DFT results

Task: estimate the LDA result for Pb₄SnTe₅ [Immm, No. 71] (remark: doubtful).
Answer: electron effective mass 0.11 m0

Task: estimate the HSE06 + SOC result for holes in La3Zn2Sb3O14 [R-3m].
Answer: S at carrier concentration 1e+18 cm⁻³ and T = 600 K 708 μV K⁻¹, S at carrier concentration 1e+19 cm⁻³ and T = 600 K 510 μV K⁻¹, S at carrier concentration 1e+20 cm⁻³ and T = 600 K 314 μV K⁻¹ and S at carrier concentration 1e+21 cm⁻³ and T = 600 K 132 μV K⁻¹